At the HISS level, Sc2Pd2Zn (C2/m) shows a unit cell volume of 181.5 Å³, a number of atoms in the cell of 10 and a volume per atom of 18.15 Å³. At the HSE06 level, orthorhombic Ag2Al (Cmcm) shows a unit-cell volume (Z = 4) of 200.9 Å³ and a volume per atom of 16.74 Å³. According to r2SCAN+U, monoclinic CsBaFe3O6 (P2_1) has a unit cell volume (22 atoms) of 420.6 Å³. According to r2SCAN, orthorhombic SrCa2ZnO4 (Cmcm) has a conventional cell volume of 450.6 Å³ and a number of atoms in the cell of 32. At the PET-OMat-S (machine-learned potential) level, rhombohedral Zr3Sn3N8 (R-3m) shows a unit cell volume (hexagonal axes, 42 atoms) of 579.5 Å³. According to r2SCAN+SOC, tetragonal Cu9Cd2Ge (P4/mmm) has a conventional cell volume of 157.6 Å³ and a number of atoms in the cell of 12. At the r2SCAN level, tetragonal Hf5Mn4Ru (P4/mmm) shows a cell volume V (10 atoms) of 176.6 Å³. According to PBEsol, monoclinic Ge4Sn (C2/m) has a unit cell volume of 501.3 Å³ and a number of formula units Z of 4. At the r2SCAN level, trigonal barium aluminosilicate (P-3) shows a cell volume (13 atoms) of 190.2 Å³. According to rev-vdW-DF2, tetragonal PtPd2Al (P4/mmm) has a volume of the conventional unit cell (4 atoms) of 59.07 Å³. According to MACE-MPA-0 (machine-learned potential), cubic pyrochlore scandium pyrogermanate has a cell volume V (88 atoms) of 919.7 Å³. At the PET-OMAD-S (machine-learned potential) level, orthorhombic Hf2GeSiO8 (Pmmm) shows a unit cell volume of 128.1 Å³ and a number of formula units Z of 1. At the r2SCAN level, triclinic RbICl (P-1) shows a unit cell volume of 248.6 Å³ and a number of atoms in the cell of 6. According to MACE-MPA-0+D3(BJ) (machine-learned potential), monoclinic C2MgN2S2 (P2_1/c) has a unit cell volume (14 atoms) of 235.4 Å³. According to HSE06, rhombohedral LiAgLu2Te4 (R3m) has a unit-cell volume (hexagonal axes) of 711.8 Å³, a number of formula units Z of 3 and a volume per atom of 29.66 Å³. At the PBE level, rhombohedral PbZnTe2 (R-3m) shows a unit cell volume (hexagonal axes, Z = 3) of 349.1 Å³ and a volume per atom of 29.09 Å³. According to r2SCAN, cubic KBaTiNbO6 (F-43m) has a unit cell volume of 511.0 Å³, a number of atoms in the cell of 40 and a volume per atom of 12.77 Å³. At the PET-MAD-S 1.6 (machine-learned potential) level, triclinic In4N2PSb (P1) shows a unit cell volume of 176.5 Å³, a number of atoms in the cell of 8 and a volume per atom of 22.06 Å³. At the WC level, cubic Ni2MnIn (Fm-3m) shows a unit cell volume (16 atoms) of 212.4 Å³. At the r2SCANh level, B1 rubidium hydride shows a volume of the unit cell of 216.4 Å³ and a number of atoms in the cell of 8. According to PET-OMAD-S (machine-learned potential), trigonal HfGeSi2O8 (P3m1) has a unit-cell volume of 247.9 Å³ and a number of atoms in the cell of 12. According to PBE, indium antimonide-I has a cell volume V (8 atoms) of 291.3 Å³. At the r2SCAN level, Cs2CrF5 (P4/mmm) shows a unit cell volume of 173.7 Å³ and a number of formula units Z of 1. At the SCAN+rVV10 level, NiSn (Pmmn) shows a conventional cell volume of 64.89 Å³ and a number of atoms in the cell of 4.